Simulation summary

With r²SCAN, we obtain for monoclinic Cr$_{2}$AsP$_{3}$ (P2$_{1}$) a magnetization M of 0.00 Bohr magnetons per atom.
Calculations on ZnSe (P63/mmc) with WC (remark: doubtful) yield an electronic DOS in a window of about ±0.2 eV centered on the Fermi energy of 0.101 states/eV per atom.